Simulation summary

HSE06 gives the complex formed by nitrogen incorporated on the oxygen sublattice and nitrogen incorporated on the oxygen sublattice in tetragonal GeO2 (remark: the host may rearrange around N_O–N_O(+4); N_O(+5) can rearrange into a lower defect; N_O(+5) may not be converged; the host may rearrange around N_O(+5)) an E_bind for p-type limit, EF = Ev (energy released on pairing) of 1.02 eV. HSE06 predicts that the complex formed by a substitutional tin atom and a substitutional boron atom in Si has an E_bind for B_Si[−] + Sn_Si[0] → (B_Si–Sn_Si)[−] (energy released on pairing) of 0.18 eV. HSE06 predicts that the complex formed by a copper interstitial defect and lanthanum incorporated on the aluminum sublattice in α-Al2O3 (remark: the host may rearrange around La_Al–Cu_i(-1); the host may rearrange around Cu_i(-1)) has an E_bind for La_Al[0] + Cu_i[−] → (La_Al–Cu_i)[−] (energy released on pairing) of 0.75 eV. PBE0 predicts that the complex formed by a vacant oxygen site and tin incorporated on the hafnium sublattice in monoclinic HfO2 (space group P21/c) has an E_bind for Sn_Hf[0] + Va_O[2+] → (Sn_Hf–Va_O)[2+] (energy released on pairing) of 0.38 eV, an E_bind for Sn_Hf[0] + Va_O[0] → (Sn_Hf–Va_O)[0] (energy released on pairing) of 1.99 eV, an E_bind for Sn_Hf[−] + Va_O[0] → (Sn_Hf–Va_O)[−] (energy released on pairing) of 2.09 eV and an E_bind for Sn_Hf[2−] + Va_O[0] → (Sn_Hf–Va_O)[2−] (energy released on pairing) of 1.33 eV. HSE06 predicts that Zn on Ga's site next to interstitial F in wurtzite GaN (space group P63mc) (remark: Zn_Ga–F_i can rearrange into a lower defect; F_i can rearrange into a lower defect) has an E_bind for Zn_Ga[−] + F_i[+] → (Zn_Ga–F_i)[0] (energy released on pairing) of 0.93 eV, an E_bind for Zn_Ga[−] + F_i[0] → (Zn_Ga–F_i)[−] (energy released on pairing) of 0.40 eV and an E_bind for Zn_Ga[−] + F_i[−] → (Zn_Ga–F_i)[2−] (energy released on pairing) of -0.37 eV.